Simulation summary

* Cu2GaCrO4 (space group P-3m1): r2SCAN+U average self-force constant of Cu 170 N/m, average self-force constant of Ga 281 N/m, average self-force constant of Cr 369 N/m, average self-force constant of O 260 N/m